Computed values

## intermetallic V12FeAl3 [#47]
r2SCAN results
distance to the convex hull: 75 meV per atom
cohesion energy: 4.62 eV/atom
density of states at the Fermi level: 1.06 per eV per atom
γ_bare: 39.8 mJ/(mol K²)
D_calc: 5.81 g cm⁻³

## intermetallic TaRuBe [#189]
r2SCAN results
distance to the convex hull: 0.0 meV per atom
cohesion energy: 6.56 eV/atom
density of states at the Fermi level: 0.19 per eV per atom
γ_bare: 1.35 mJ/(mol K²)
D_calc: 12.49 g cm⁻³
E_form (SOC): -0.551 eV/atom